{"formula": "FeRhPtCu", "sg": "F-43m, cubic", "xc": "r²SCAN", "bulk modulus B [GPa]": 220}
{"formula": "Rb₃Hg₄F₁₂", "sg": "Im-3, cubic", "xc": "r²SCAN", "bulk modulus B [GPa]": 58}
{"formula": "LiPdAlF₆", "sg": "P-31c, trigonal", "xc": "r²SCAN", "bulk modulus B [GPa]": 91}
{"formula": "TlNaAg₂Se₂", "sg": "P-3m1, trigonal", "xc": "PBEsol", "bulk modulus B [GPa]": 38}